{"formula": "IOCl", "sg": "P2_1", "xc": "r2SCAN+rVV10", "volume of the unit cell [Å³]": 142.1, "number of formula units Z": 2}
{"formula": "NbCoSn half-Heusler", "xc": "r²SCAN", "volume of the unit cell [Å³]": 208.6, "number of atoms in the cell": 12, "volume per atom [Å³]": 17.38}
{"formula": "Ti2CrS2Se4", "sg": "P3m1", "xc": "rev-vdW-DF2", "volume of the unit cell [Å³]": 179.9, "number of formula units Z": 1, "volume per atom [Å³]": 19.98}
{"formula": "FeP", "sg": "I4_1md", "xc": "GGA-PBEsol", "volume of the unit cell [Å³]": 91.79, "number of atoms in the cell": 8}
{"formula": "SrAg2Ge2", "sg": "I4/mmm", "xc": "GGA-PBEsol", "volume of the unit cell [Å³]": 208.5, "number of atoms in the cell": 10}
{"formula": "C2H2N2O", "sg": "Pnma", "xc": "PET-OMat-S+D3(BJ) (machine-learned potential)", "remark": "doubtful: it relaxed to a cell whose proportions differ from the given one's by over 8%", "volume of the unit cell [Å³]": 316.9, "number of atoms in the cell": 28}
{"formula": "SrPtGe3", "sg": "I4mm", "xc": "GGA-PBE", "volume of the unit cell [Å³]": 211.7, "number of atoms in the cell": 10}
{"formula": "TiNbAuGa", "sg": "Pmmm", "xc": "r²SCAN", "volume of the unit cell [Å³]": 65.92, "number of formula units Z": 1}
{"formula": "InGaAsSb", "sg": "Pmm2", "xc": "GGA-PBEsol", "volume of the unit cell [Å³]": 113.6, "number of formula units Z": 1}
{"formula": "MnScGaS4", "sg": "Pnma", "xc": "r²SCAN", "volume of the unit cell (28 atoms) [Å³]": 577.4}
{"formula": "Sc4WMn5", "sg": "P4/mmm", "xc": "PET-OMat-S (machine-learned potential)", "volume of the unit cell [Å³]": 154.0, "number of formula units Z": 1, "volume per atom [Å³]": 15.40}
{"formula": "LiYS2", "sg": "R-3m", "xc": "r²SCAN", "volume of the unit cell (hexagonal axes) [Å³]": 243.8, "number of formula units Z": 3}
{"formula": "RbCdCl3", "sg": "P6_3/mmc", "xc": "HSE", "volume of the unit cell (Z = 2) [Å³]": 302.3, "volume per atom [Å³]": 30.23}
{"formula": "CdSiP2", "sg": "I-42d", "xc": "r²SCAN", "volume of the unit cell [Å³]": 339.0, "number of atoms in the cell": 16}
{"formula": "Ca2Ti3O8", "sg": "R-3m", "xc": "r²SCAN", "volume of the unit cell (hexagonal axes, Z = 3) [Å³]": 481.6, "volume per atom [Å³]": 12.35}
{"formula": "ZrSn3Te8", "sg": "P2/m", "xc": "rev-vdW-DF2", "volume of the unit cell (12 atoms) [Å³]": 379.5}
{"formula": "ordered Mg0.75Cd0.25Se", "sg": "P-43m", "xc": "r2SCAN+rVV10", "volume of the unit cell (8 atoms) [Å³]": 212.8}
{"formula": "CsAlSe3", "sg": "Cc", "xc": "HSE", "volume of the unit cell [Å³]": 699.0, "number of atoms in the cell": 20, "volume per atom [Å³]": 34.95}
{"formula": "Cu2Zn", "sg": "P-3m1", "xc": "r2SCAN+D4", "volume of the unit cell [Å³]": 35.94, "number of formula units Z": 1, "volume per atom [Å³]": 11.98}
{"formula": "trirutile Cr2TeO6", "xc": "GGA-PBEsol", "remark": "doubtful", "volume of the unit cell [Å³]": 188.8, "number of atoms in the cell": 18}
{"formula": "BaPt4Au", "sg": "P-6m2", "xc": "PET-OMat-S (machine-learned potential)", "volume of the unit cell [Å³]": 121.7, "number of atoms in the cell": 6}
{"formula": "K2ThSnS4", "sg": "P2/m", "xc": "OFR2", "volume of the unit cell [Å³]": 218.0, "number of atoms in the cell": 8, "volume per atom [Å³]": 27.24}
{"formula": "Lu2C2N4O", "sg": "C2/c", "xc": "PET-OMAD-S (machine-learned potential)", "volume of the unit cell [Å³]": 400.8, "number of formula units Z": 4}
{"formula": "Ba5Se4Te", "sg": "Immm", "xc": "rev-vdW-DF2", "volume of the unit cell [Å³]": 767.5, "number of formula units Z": 2, "volume per atom [Å³]": 38.38}